Computed values

compound; symmetry; functional; result
MoWGe2Si2; Cmmm; LAK; "volume of the conventional unit cell 173.6 Å³; number of formula units Z 2"
PrPd2Cu3; Imm2; r²SCAN; cell volume V (Z = 2) 197.2 Å³
C12H8AuN5O3; C2; r2SCAN+D3(BJ); "cell volume 652.4 Å³; number of formula units Z 2; volume per atom 11.25 Å³"
FeSbO4; I41md; r2SCAN+U; "unit-cell volume (Z = 4) 266.2 Å³; volume per atom 11.09 Å³"
Cs(UO2)2(C2O4)2(OH)·H2O; P2_1/m; r²SCAN; "cell volume (48 atoms) 720.5 Å³; volume per atom 15.01 Å³"
ZrSSe; P6_3mc; vdW-DF-cx; "unit-cell volume 143.1 Å³; number of atoms in the cell 6"
Zn2In2Se5; R3m; r2SCAN+rVV10; unit cell volume (hexagonal axes, 27 atoms) 677.7 Å³
Pd2InAl3; Fmm2; vdW-DF; "unit cell volume 446.1 Å³; number of atoms in the cell 24"
CsKAgNbS4; C2/c; r2SCAN+rVV10; cell volume (32 atoms) 935.0 Å³
Sc10FeRu; P-1; HSE06; "conventional cell volume (Z = 1) 265.3 Å³; volume per atom 22.11 Å³"
Sr2HfZrN4; C2/m; PBEsol; "cell volume 226.0 Å³; number of formula units Z 2"
Te2Se; C2/m; r2SCAN+rVV10; "unit-cell volume 172.3 Å³; number of formula units Z 2"